{"compound": "ScAu2", "space_group": "Fd-3m", "method": "GGA-PBEsol", "cell volume (24 atoms) [Å³]": 453.7, "volume per atom [Å³]": 18.90}
{"compound": "Al3O6V", "space_group": "P-1", "method": "r2SCAN+U", "unit-cell volume (Z = 2) [Å³]": 178.8}
{"compound": "GaInN4Sc2", "space_group": "R3m", "method": "GGA-PBEsol", "volume of the unit cell (hexagonal axes) [Å³]": 265.4, "number of formula units Z": 3}
{"compound": "cinnabar mercuric telluride", "space_group": "P3121", "method": "PET-MAD-S 1.6 (machine-learned potential)", "volume of the unit cell (Z = 3) [Å³]": 199.8}